Calculated properties

HISS run on wurtzite aluminium nitride finished: theoretical bandgap = 6.77 eV [lab value: band gap 6.23 eV (wurtzite)]
r²SCAN+U run on LiCuCoF6 [#102] finished: occupation n_3d per Cu atom = 9.1, copper 3d band centre (filled states only, valence band top at zero) = -2.88 eV, occupation n_3d per Co atom = 6.6, cobalt 3d band centre (filled states only, valence band top at zero) = -5.04 eV, occupation n_2p per F atom = 5.7, fluorine 2p band centre (filled states only, valence band top at zero) = -3.05 eV
HSE06 run on Ti2Rh4Ni2B [I4/mmm], -1% uniaxial strain along [110] finished: atomic volume = 12.4 Å³/atom
r²SCAN+rVV10 run on monoclinic TaSb2(20-1)/cubic SrSe(100) finished: shortest interfacial contact distance = 3.28 angstrom, dipole potential step across the interface = 0.95 eV
r2SCAN run on Ba3Ag4Zn4 [#71] finished: unscreened plasma frequency = 3.61 eV, root-mean-square Fermi velocity = 4.67 ×10⁵ m/s, electrical resistivity times electron MFP = 19.6 ×10⁻¹⁶ Ω m², ωp,min = 3.45 eV, largest principal value of ωp = 3.80 eV, resistivity–mean free path product along the best axis = 17.9 ×10⁻¹⁶ Ω m²
r2SCAN run on SrZn2Al3 [#191] finished: size of the Zn NMR quadrupolar coupling CQ = 12.9 MHz, frequency of the uppermost Zn NQR line = 3.87 MHz, Vzz(Al) = 0.49 ×10²¹ V/m², η of the EFG at Al = 0.36, size of the Al NMR quadrupolar coupling CQ = 1.75 MHz, frequency of the uppermost Al NQR line = 0.511 MHz
PET-OMat-S (machine-learned potential) run on V2MnRu3 (101) surface [#123], 5.7 Å film (remark: not the ground state) finished: γ_surf = 2.58 J/m2
r2SCAN run on La4Ru [#141] finished: heat of formation = -0.24 eV atom⁻¹
r²SCAN+U run on CoCrWO6 [#102], at 300 K finished: ω at 50% κph accumulation (100 nm grains) = 114 cm-1, ω at 90% κph accumulation (100 nm grains) = 293 cm-1
a dielectric-dependent hybrid + SOC run on LaxY1−xScO3 (x = 0.5)/LaScO3 interface grown on SrSnO3(001) finished: hole barrier from La0.5Y0.5ScO3 into LaScO3 = 0.026 eV, theoretical band gap Eg of La0.5Y0.5ScO3 = 6.200 eV, theoretical band gap Eg of LaScO3 = 6.173 eV
r2SCAN run on LiBO2 [P21/c] finished: mean Li Bader volume = 3.0 Å³, mean B Bader volume = 1.5 Å³, mean O Bader volume = 16.2 Å³
r²SCAN+rVV10 run on V2Se [P4/nmm] finished: barrier height for layer gliding = 5.42 meV/Å^2, interlayer slip barrier (harder-to-shear interface if there are two) = 5.42 meV/Å^2